Calculated properties

Crystal & Space group & Theory & Cell volume V (Z = 4) [Å³] \\
\hline
Ta2BC & Cmcm & DFT-PBEsol & 178.7 \\